Simulation summary

Within r²SCAN+rVV10, Pt2La6AsSe3 in C2/m is found to have a plasma frequency of 1.60 eV, a rms Fermi velocity of 2.01 ×10⁵ m/s, a resistivity times mean free path of 42.9 ×10⁻¹⁶ Ω m², a lowest plasma frequency of 1.21 eV, a highest plasma frequency of 1.99 eV and a resistivity times mean free path along best axis of 30.8 ×10⁻¹⁶ Ω m².
Within r²SCAN+rVV10 with HSE06 band edges, an As antisite on the Al site in Al2InAs3 in Cc (site 4a at 0.0 0.42 1) is found to have a transition level above valence band (+2/+1) of 0.60 eV, a transition level below conduction band (+2/+1) of 1.44 eV, a transition level above valence band (+1/0) of 1.04 eV, a transition level below conduction band (+1/0) of 0.99 eV, a transition level above valence band (0/-1) of 1.93 eV and a transition level below conduction band (0/-1) of 0.10 eV.
Within r²SCAN+rVV10 with HSE06 band edges, RbTmO2(0001) deposited on TlErS2(0001) (remark: 4f levels left out) is found to have a valence offset (film less substrate) of 1.01 eV and a conduction offset (film less substrate) of 4.31 eV.
Mn3LiO6 in Cm was studied in DFT (r2SCAN), where its formation energy equals -2.10 eV per atom.
Within r²SCAN+rVV10, La3AsS2 in Immm is found to have a shear modulus of 45.1 GPa, a Young's modulus of 114 GPa, a Poisson ratio of 0.27, a density of 5.77 g/cm³, a hydrostatic bulk modulus of 81.2 GPa and a universal anisotropy index of 1.6.
Within hybrid DFT (HSE06), Ni5Y2Si4 in Fmmm is found to have a calculated band gap of 0.00 eV.
Within DD-RSH-CAM, a vacant O site in Nb2Ba2O7 in Cmc2_1 (site 4a at 0 0.3 0.21) (remark: further charges may be stable) is found to have a transition level above valence band (+2/+1) of 4.25 eV and a transition level below conduction band (+2/+1) of 1.19 eV.
Within r²SCAN+D3(BJ), C24H12B2N4S4 in P-1 (at 0.5 GPa) (remark: without LO-TO splitting) is found to have a highest zone-center phonon of 3219 cm⁻¹.
Pm3Si5 in Fdd2 was studied in DFT (r2SCAN), where its volume equals 21.8 Å³ per atom.
Within DFT (r2SCAN), Ni14Y3Ca in R3m is found to have a plasma frequency of 2.92 eV, a rms Fermi velocity of 2.41 ×10⁵ m/s, a resistivity times mean free path of 16.1 ×10⁻¹⁶ Ω m², a lowest plasma frequency of 2.41 eV, a highest plasma frequency of 3.14 eV and a resistivity times mean free path along best axis of 14.2 ×10⁻¹⁶ Ω m².
Within DFT (r2SCAN), ordered AlP0.4As0.6 in I-4m2 (+2% biaxial strain in the (110) plane) is found to have a lowest optical phonon at the zone centre (negative if imaginary) of 81.32 cm⁻¹, a mean electronic relative permittivity of 7.927 and a long-wavelength refractive index (mean over directions) of 2.816.
AgIn5Se8(001) covered by BaSnO3(100) was studied in r²SCAN+rVV10, where its work of separation equals 0.721 J/m², its shortest distance across equals 2.39 Å and its interface dipole equals 0.328 eV.
A neutral vacant K site in AlKS2 in C2/c (32-atom cell, from the pure elements) was studied in MACE-MPA-0 (machine-learned potential), where its formation energy equals 2.22 eV.
Within DFT (r2SCAN), Y5La7 in C2/m is found to have a cohesive energy of 3.99 eV/atom and a density of 5.41 g/cm³.
Within DFT (r2SCAN), the (111) surface of CaIn in Pm-3m (ending in half a plane of In over Ca) is found to have an outer atoms move out from slab middle (In) of -0.25 Å.
Within DFT (r2SCAN), Ga2GeS5 in Cmcm is found to have a density of 3.031 g/cm³, a mean distance to the nearest neighbour of 2.264 Å, a lattice constant a of 5.258 Å, a lattice constant b of 14.96 Å, a lattice constant c of 10.37 Å and a mean distance from the S site to its first shell of neighbours of 2.514 Å.
The (20-21) surface of CaMg2Sb2 in P-3m1 was studied in DFT (r2SCAN), where its surface energy equals 0.62 J/m².
A B atom occupying a Si lattice site in zinc-blende Ge0.5Si0.5 was studied in hybrid DFT (HSE06), where its transition level above valence band (0/-1) equals 0.03 eV.
WCr5 in Cmmm was studied in DFT (r2SCAN), where its log moment slope with log volume equals 2.21 and its hydrostatic bulk modulus equals 141 GPa.
Within DFT (r2SCAN), LiNa2SbS4 in C2 (remark: doubtful: it includes the strain energy of another functional's geometry) is found to have an energy relative to the I-4 order with 100% unlike pairs of 45.03 meV/atom.
Within hybrid DFT (HSE06), half-Heusler CoZrSb in F-43m is found to have a calculated band gap of 1.60 eV.
Zn3Rh2Ca2 in C2/m was studied in DFT (r2SCAN) (remark: metallic, and in good metals electrons carry most of the heat), where its bulk over shear modulus equals 2.21, its longitudinal sound speed equals 4.18 km/s, its transverse sound speed equals 2.22 km/s, its mean sound speed equals 2.49 km/s, its Debye temperature equals 277 K and its minimum lattice thermal conductivity equals 0.67 W/(m K).
Within r²SCAN+rVV10, GaTlBr3 in P2_1/c is found to have a field gradient Vzz (Tl) of -5.71 ×10²¹ V/m², a field gradient's asymmetry (Tl) of 0.94, a field gradient Vzz (Ga) of -9.11 ×10²¹ V/m², a field gradient's asymmetry (Ga) of 0.24, a quadrupole coupling size (Ga) of 37.7 MHz and a highest NQR line (Ga) of 19.0 MHz.
The (0 1 1) facet of RuLa2LiO6 in P2_1/c was studied in DFT (r2SCAN), where its surface energy equals 0.97 J/m².
Zn4RhMg in Pmma was studied in DFT (r2SCAN), where its nearest neighbours (Rh–Zn) equals 2.51 Å and its nearest neighbours (Mg–Rh) equals 2.69 Å.
delafossite AlCuO2 in R-3m was studied in hybrid DFT (HSE06) (remark: with a line 77% as strong at 421 cm⁻¹), where its frequency of the strongest Raman line in HSE06 equals 773 cm⁻¹.
Fe2LaSi in R-3m was studied in hybrid DFT (HSE06) (remark: doubtful; without LO-TO splitting), where its highest zone-center phonon equals 355 cm⁻¹.
Within r²SCAN+rVV10 with HSE06 band edges, a Sr atom occupying an Ag lattice site in AgTlTe in Pnma is found to have a transition level above valence band (+1/0) of 1.08 eV and a transition level below conduction band (+1/0) of 0.00 eV.
Within DFT (r2SCAN), andalusite (Al2SiO5) is found to have an elastic constant (C44) of 97.5 GPa, an elastic constant (C55) of 83.8 GPa and an elastic constant (C66) of 118 GPa.
The As 3d XPS peak of chalcopyrite GaAs0.5P0.5 (reference: arsenic, in space group 166) was studied in DFT (r2SCAN), where its binding energy from the valence band top equals 40.36 eV, its binding energy shift equals -1.34 eV, its initial state part of the shift equals -1.68 eV and its screening part of the shift equals 0.34 eV.
Within DFT (r2SCAN), Ba2ErCu3O6 in P4/mmm is found to have an electron density of states mass of 2.4 m_e, an effective density of conduction states at 300 K of 9.1e+19 per cm³, a distance to the next conduction band of its spin of 0.00 eV, a hole mass of 3.1 m_e, a hole density of states mass of 9.2 m_e and an effective density of valence states at 300 K of 7e+20 per cm³.
Within r²SCAN with HSE06 band edges, an interstitial H atom in Ca3SbBO3 in P6_3/mmc is found to have a transition level above valence band (+1/0) of 1.07 eV, a transition level below conduction band (+1/0) of 1.82 eV, a transition level above valence band (0/-1) of 1.23 eV and a transition level below conduction band (0/-1) of 1.66 eV.